Simulation summary

CsAuTe, (001) film, about 14 Å thick, with K for the outermost Cs
functional: DFT (PBEsol)
electron affinity: 2.91 eV

Sr7GeN6 [Pbcn]
functional: DFT (r2SCAN)
Ge–N nearest-neighbor distance: 1.91 Å
Sr–N nearest-neighbor distance: 2.48 Å

LiBaLaTe$_{3}$ [Cmcm, #63]
functional: hybrid DFT (HSE06)
calculated lowest direct bandgap: 1.94 eV
bandgap calculated with spin–orbit coupling (SOC): 1.47 eV
calculated minimum direct band gap with spin-orbit coupling: 1.80 eV

hafnium-silicon-oxygen glass (16.7 at.% Hf, 16.7 at.% Si and 66.7 at.% O), Fe interstitial, average over sites
functional: hybrid DFT (HSE06)
remark: this method missed its lab check; a learned potential made the glass; often inside a band
vertical defect level above E$_{v}$, charge state +2 to +3: -0.69 eV
vertical trap depth below the conduction band edge for q = +2 → +3: 6.63 eV

Hf$_{3}$Ir$_{2}$Zn [P4/mmm, #123]
functional: DFT (r2SCAN)
electric field gradient (EFG) V$_{zz}$ at zinc nuclei: 2.49 ×10²¹ V/m²
electric field gradient asymmetry η at the zinc nucleus: 0.00
Zn quadrupolar coupling constant C$_{Q}$ (absolute value): 7.33 MHz
max. NQR freq. (Zn): 2.20 MHz

Mo3S2SeTe3 [Cm], at 6 GPa
functional: r²SCAN+D3(BJ)
volume per atom: 20.0 Å^3/atom

Mn$_{2}$Ga$_{2}$S$_{5}$ [P$\bar{3}$m1, #164]
functional: DFT (r2SCAN)
mean atomic spin moment of manganese including its induced spin density: 4.88 μB

NaGdO$_{2}$ [I4$_{1}$/amd, #141], at a temperature of 600 K
functional: DFT (r2SCAN)
κ$_{L}$ along a: 3.0 W/(m K)
b-axis lattice thermal conductivity: 3.0 W/(m K)
phonon thermal conductivity parallel to c: 2.5 W/(m K)

HgGeSe [P2$_{1}$/m, #11]
functional: r²SCAN+rVV10
electric field gradient (EFG) V$_{zz}$ at germanium nuclei: -4.20 ×10²¹ V/m²
electric field gradient asymmetry η at the germanium nucleus: 0.16
Ge quadrupolar coupling constant C$_{Q}$ (absolute value): 19.9 MHz
max. NQR freq. (Ge): 3.31 MHz
electric field gradient (EFG) V$_{zz}$ at selenium nuclei: -4.47 ×10²¹ V/m²
electric field gradient asymmetry η at the selenium nucleus: 0.69

ordered Mg$_{0.75}$Hg$_{0.25}$Te [P$\bar{4}$3m, #215]
functional: r²SCAN+rVV10
K$_{0}$: 40 GPa

Ba$_{2}$HfTe$_{2}$S$_{2}$ (001) surface [I4/mmm, #139], Te-terminated, with Ba beneath
functional: r²SCAN+rVV10
Δz of surface Te (positive away from the slab center): 0.04 Å

BaSrYBiO6 [P222]
functional: DFT (r2SCAN)
hole effective mass along the a axis: 2.6 m_0
m$_{h}$* along b: 2.8 m_0
hole mass parallel to the c-axis: 5.7 m_0